{"formula": "La10Ga3As3", "sg": "P-62m", "xc": "DFT-r2SCAN", "energy above hull [meV/atom]": 86, "cohesive energy [eV/atom]": 4.41, "states at Fermi level [per eV per atom]": 0.81, "unenhanced Sommerfeld coefficient [mJ/(mol K²)]": 30.4, "density [g/cm³]": 6.27}
{"formula": "ZnAl4ON4", "sg": "R3m", "xc": "r2SCAN, harmonic", "ratio of the lowest phonon gap's upper edge to its lower (1 if there is no gap) by r2SCAN": 1.07, "zero-point energy by r2SCAN [meV per atom]": 91.2, "vibrational entropy at 298 K by r2SCAN [J/(mol K)]": 122}
{"formula": "YCuSi2", "sg": "Cmcm", "xc": "DFT-r2SCAN", "energy above hull [meV/atom]": 38, "cohesive energy [eV/atom]": 4.96, "states at Fermi level [per eV per atom]": 0.20, "unenhanced Sommerfeld coefficient [mJ/(mol K²)]": 1.88, "density [g/cm³]": 5.15}
{"formula": "CaMg2Sb2", "sg": "P-3m1", "case": "at p = 4 GPa", "xc": "PET-OMAD-S (machine-learned potential)", "entropy at 298.15 K [J/(mol K)]": 168.20}
{"formula": "antiperovskite Mg3NBi", "xc": "DFT-PBEsol", "lowest optical phonon at the zone centre (negative if imaginary) [cm⁻¹]": 138.3, "mean linear thermal expansion coefficient at 300 K [10⁻⁶/K]": 14.50, "mean Grüneisen parameter at 300 K": 1.578, "heat capacity at constant pressure at 300 K [J/(mol K)]": 112.20, "entropy at 298.15 K [J/(mol K)]": 134.65, "birefringence (extraordinary less ordinary index)": 0.000}
{"formula": "InSnSe3", "sg": "P-1", "xc": "r2SCAN+rVV10", "energy above hull [meV/atom]": 65, "cohesive energy [eV/atom]": 3.34, "states at Fermi level [per eV per atom]": 0.24, "unenhanced Sommerfeld coefficient [mJ/(mol K²)]": 2.85, "density [g/cm³]": 5.68, "formation energy with spin-orbit coupling [eV/atom]": -0.498}
{"formula": "Ir6ZnAl5", "sg": "Cmmm", "xc": "DFT-r2SCAN", "energy above hull [meV/atom]": 0.0, "cohesive energy [eV/atom]": 6.13, "states at Fermi level [per eV per atom]": 0.10, "unenhanced Sommerfeld coefficient [mJ/(mol K²)]": 3.0, "density [g/cm³]": 13.98, "formation energy with spin-orbit coupling [eV/atom]": -0.921}
{"formula": "La7Ru2Sn2", "sg": "Imm2", "xc": "DFT-r2SCAN", "energy above hull [meV/atom]": 105, "cohesive energy [eV/atom]": 4.74, "states at Fermi level [per eV per atom]": 0.91, "unenhanced Sommerfeld coefficient [mJ/(mol K²)]": 23.5, "density [g/cm³]": 6.91, "formation energy with spin-orbit coupling [eV/atom]": -0.501}
{"formula": "CrIr5", "sg": "Cmmm", "xc": "PBEsol+DMFT", "electronic heat capacity coefficient γ [mJ/(mol K²)]": 20.352}
{"formula": "LiO2", "sg": "P63/mmc", "xc": "r2SCAN, harmonic", "vibrational entropy at 298 K by r2SCAN [J/(mol K)]": 57.6, "highest phonon at Γ without the LO shift by r2SCAN [cm⁻¹]": 1283, "most imaginary phonon (negative, or 0 if there is none) by r2SCAN [cm⁻¹]": 0, "lowest optical phonon at Γ (negative if imaginary) by r2SCAN [cm⁻¹]": 172, "mean phonon frequency by r2SCAN [cm⁻¹]": 372, "zero-point energy by r2SCAN [meV per atom]": 69.2}
{"formula": "Sr2Pt8As", "sg": "Amm2", "xc": "DFT-r2SCAN", "energy above hull [meV/atom]": 0.0, "cohesive energy [eV/atom]": 5.43, "states at Fermi level [per eV per atom]": 0.46, "unenhanced Sommerfeld coefficient [mJ/(mol K²)]": 12.0, "density [g/cm³]": 14.35, "formation energy with spin-orbit coupling [eV/atom]": -0.675}
{"formula": "LiRaYS3", "sg": "Cmcm", "xc": "DFT-r2SCAN", "isochoric heat capacity (50 K) [J/(mol K)]": 38.4, "isochoric heat capacity (100 K) [J/(mol K)]": 81.6, "isochoric heat capacity (200 K) [J/(mol K)]": 121.8, "isochoric heat capacity (298 K) [J/(mol K)]": 135.6, "isochoric heat capacity (600 K) [J/(mol K)]": 145.8, "isochoric heat capacity (1000 K) [J/(mol K)]": 148.2}